DFT results

A N vacancy (V$_{\mathrm{N}}$) in Ba$_2$CaC$_6$O$_6$N$_6$ [R-3, rhombohedral] was studied in r2SCAN with HSE06 band edges (remark: further charges may be stable), where its 0–0 transition energy for hole capture starting from charge state 0 equals 3.11 eV, its reorganization energy for hole capture by the q = 0 defect equals 1.03 eV, its ⟨ħω⟩ (h⁺ capture, initial q = 0) equals 131 meV, its classical hole capture barrier (q = 0) equals 1.05 eV, its luminescence band maximum for radiative capture of a hole by the defect with charge 0 equals 2.08 eV and its PL band width W(300 K) for hole capture by the 0 state equals 0.87 eV.
NH$_4$Fe(SO$_4$)$_2$·2H$_2$O [P1, triclinic] was studied in r2SCAN+U+rVV10, where its calculated smallest valence-to-conduction band separation at the same k-point equals 2.54 eV.